First-principles data

At the r2SCAN+rVV10 level, Ag16Hg8CoSn7Se8S24 (Cm) (remark: the magnetic order is undecided) shows a net magnetic moment of 3.01 μB per formula unit.

According to DFT (r2SCAN), Co₃Ge₂ (No. 166) has a net magnetic moment of 0.00 μB per formula unit.

According to hybrid DFT (HSE06), MgIrAl2 (P42/mnm) has a net magnetic moment of 0.00 μB per formula unit.

At the DFT (r2SCAN) level, CoBeAl (No. 107) (remark: the magnetic order is undecided) shows a net magnetic moment of 0.34 μB per formula unit.